formula & space group & case & theory & volume [Å³/atom] \\
\hline
Pb2InAlS5 & Cmc2_1 & - & DFT (r2SCAN) & 23.5 \\
Sc5AgS8 & F-43m & under biaxial strain of +1% in the (111) plane & SevenNet-l3i5 (machine-learned potential) & 22.5 \\
C12H10N2Te2 & P1 & pressurized to 4.5 GPa & r2SCAN+D3(BJ) & 9.7 \\
C3Si7 & Cm & under biaxial strain of +0.8% in the (001) plane & DFT (r2SCAN) & 13.7 \\